Calculated properties

Within HSE06+D3, Bi₆Se₄S₂Te₃ (P1̄) is found to have a volume of the conventional unit cell of 456.3 Å³ and a number of formula units Z of 1.

Within DFT-PBEsol, BaCaTi₂O₆ (Fm3̄m) is found to have a cell volume V of 478.2 Å³ and a number of formula units Z of 4.

Within DFT-r2SCAN, TaPtGa (F4̄3m) is found to have a cell volume V (Z = 4) of 217.9 Å³.

Within N12, KB₆ (Pm3̄m) is found to have a volume of the conventional unit cell of 73.98 Å³, a number of formula units Z of 1 and a volume per atom of 10.57 Å³.

TiSi₂C₃ (Cmc2₁) was studied in PET-OMat-S (machine-learned potential), where its unit-cell volume equals 271.4 Å³ and its number of atoms in the cell equals 24.

Within PET-MAD-S 1.6 (machine-learned potential), Ge₁₀Sn₃SiC₂ (Cm) is found to have a cell volume of 685.6 Å³, a number of formula units Z of 2 and a volume per atom of 21.43 Å³.

ordered In₀.₅Ga₀.₅TeH (Pmm2) was studied in PET-MAD-S 1.6 (machine-learned potential), where its cell volume equals 117.4 Å³ and its number of atoms in the cell equals 6.

LiNbO3-type MgTiO₃ (R3c) was studied in DFT-r2SCAN, where its unit cell volume (hexagonal axes, 30 atoms) equals 305.4 Å³.